| Crystal | Space group | Theory | Remark | Result |
|---|---|---|---|---|
| Li₃TbBi₂ | P3̄m1, No. 164 | PBEsol | other calculations of this phase find no net moment | magnetic moment per formula unit 5.84 μB |
| Fe₂Pd₆CuAg | Cm, No. 8 | PBEsol+SOC | another spin order may be lower | total magnetic moment per formula unit 7.40 μB |
| KEuGeS₄ | P2₁, No. 4 | rev-vdW-DF2 | - | net magnetic moment 6.08 μB per formula unit |
| PbSnO3 | P-31m | r²SCAN | - | net moment per formula unit 0.00 μB |
| AlLaFe₂O₆ | R3, No. 146 | mBJ | - | net moment 0.00 μB/formula unit |
| La₃MnFeS₇ | P6₃, No. 173 | r²SCAN | - | magnetic moment 0.00 μB per formula unit |
| V₅Mo | Cmmm, No. 65 | r²SCAN | - | net moment per formula unit 0.00 μB |
| FePtPdNi | I4̄m2, No. 119 | PBEsol | - | total spin moment 4.27 μB/formula unit |